DFT results

* double perovskite IrNaNd2O6: r2SCAN and HSE06 highest polar longitudinal frequency 704 cm-1
* BiF10Nb [P-1]: r2SCAN and r2SCAN+rVV10 highest polar longitudinal frequency 771 cm-1
* FMnPSr [P4/nmm]: r2SCAN and HSE06 highest polar longitudinal frequency 386 cm-1
* Cr2MnSe4 [C2/m]: r2SCAN and PBEsol+U highest polar longitudinal frequency 284 cm-1
* CaO5Ti2 [Cmcm]: r2SCAN highest polar longitudinal frequency 1046 cm-1
* AgAuBaF6 [C2]: r2SCAN highest polar longitudinal frequency 624 cm-1
* ThTi2O6 [C2/c]: r2SCAN highest polar longitudinal frequency 815 cm-1
* B2CdO5Sr [C2/c]: r2SCAN highest polar longitudinal frequency 1441 cm-1
* Ba2O9P2V [C2/c]: r2SCAN+U and HSE06 highest polar longitudinal frequency 1142 cm-1
* Ca3Mn2Si4O14 [C2/c]: r2SCAN+U and HSE06 highest polar longitudinal frequency 1089 cm-1
* orthorhombic copper niobate: PBEsol+U highest polar longitudinal frequency 901 cm-1
* perovskite potassium magnesium fluoride: r2SCAN highest polar longitudinal frequency 567 cm-1
* W2MoSe2S4 [P3m1]: r2SCAN and r2SCAN+rVV10 highest polar longitudinal frequency 435 cm-1
* BaMgP2Sr [Cmc2_1]: r2SCAN and r2SCAN+rVV10 highest polar longitudinal frequency 357 cm-1
* silver dichromate [P-1]: r2SCAN highest polar longitudinal frequency 998 cm-1
* Fe2NiO8P2 [P2_1/c]: r2SCAN+U and HSE06 highest polar longitudinal frequency 1155 cm-1
* DyNaS2 [R-3m]: r2SCAN highest polar longitudinal frequency 312 cm-1
* KIrF6 [R-3]: r2SCAN and HSE06 highest polar longitudinal frequency 678 cm-1
* Sr3In2P4 [Pnnm]: r2SCAN and r2SCAN+rVV10 highest polar longitudinal frequency 332 cm-1
* AlGaMgSe2Te2 [P1]: r2SCAN and r2SCAN+rVV10 highest polar longitudinal frequency 368 cm-1
* indium phosphide [P4_2/mnm]: r2SCAN and r2SCAN+rVV10 highest polar longitudinal frequency 359 cm-1 [experiment: InP (F-43m): zone-centre LO phonon 344.5 cm⁻¹]
* modified spinel zinc silicate: r2SCAN highest polar longitudinal frequency 1002 cm-1
* CaCrLaMnO6 [Pc]: r2SCAN+U and HSE06 highest polar longitudinal frequency 759 cm-1
* La3CuSnS7 [P63]: r2SCAN highest polar longitudinal frequency 395 cm-1